Calculated properties

kotulskite (PdTe) [P63/mmc, #194], -1.5% equibiaxial strain in (0001)
functional: r2SCAN
density of states N(E) averaged over approximately EF ± 0.2 eV: 0.504 states/eV per atom
avg. Fermi velocity vF: 5.715 10⁵ m/s
polarization-averaged intraband plasma energy: 5.507 eV
ħω_p,ab: 4.873 eV
unscreened plasma frequency along c: 6.594 eV
ρ0λ averaged over transport directions: 10.78 10⁻¹⁶ Ω m²

CdIr4(10-11) [R-3m, #166], 9.5-Å-thick slab
functional: r2SCAN
density of states N(E) averaged over approximately EF ± 0.2 eV: 1.084 states/eV per atom